## InGa3O6 [R-3, no. 148]
DFT-r2SCAN results
remark: doubtful
c-axis κ_lat at 300 K: 4.787 W m⁻¹ K⁻¹

## Mg3Ga2O6 [R3m]
DFT-PBEsol results
remark: doubtful
c-axis κ_lat at 300 K: 4.065 W m⁻¹ K⁻¹